1. YInTe2 (Amm2): r2SCAN+rVV10 shifted to the HSE06 gap refractive index at 589 nm (along a) 1.96, refractive index at 589 nm (along b) 3.38, refractive index at 589 nm (along c) 4.65
2. tripotassium hydrogen diselenate (K3HSe2O8) (C2/c): r2SCAN (remark: has imaginary modes) most imaginary phonon frequency -612 cm-1, highest phonon frequency 1616 cm-1, highest longitudinal phonon frequency at gamma 1616 cm-1
3. Nb4V2Si5 (Ibam): r2SCAN rms displacement along one axis at 298 K (Nb) 0.057 Å, rms displacement along one axis at 298 K (V) 0.058 Å, rms displacement along one axis at 298 K (Si) 0.065 Å
4. NaAgPo (P4/nmm): r2SCAN lowest optical phonon at the zone centre (negative if imaginary) 10.15 cm⁻¹
5. Sc4AgS2 (Cmcm): r2SCAN interband ε2 (3 eV) 7.1, interband ε2 (5 eV) 6.2
6. Sr2Mg12Sn7 (P-3): r2SCAN field gradient Vzz (Sr) -2.43 ×10²¹ V/m², field gradient's asymmetry (Sr) 0.00, quadrupole coupling size (Sr) 18.0 MHz, highest NQR line (Sr) 2.99 MHz
7. CaLa2Pd3 (P4/mmm): r2SCAN mean Bader charge (Ca) 1.35 e, mean Bader charge (La) 1.39 e, mean Bader charge (Pd) -1.38 e
8. NbCrAl (Amm2): r2SCAN states at the Fermi level per eV per atom of its element (Nb 4d) 0.57, states at the Fermi level per eV per atom of its element (Cr 3d) 0.58, states at the Fermi level per eV per atom of its element (Al 3p) 0.12